According to r²SCAN, Pd5Au2In (I4/mmm) has a resistivity ρ at 300 K of 8.3 micro-ohm cm.
At the r²SCAN level, RhCu₈ (I4/mmm) shows a resistivity ρ at 300 K of 4.5 micro-ohm cm.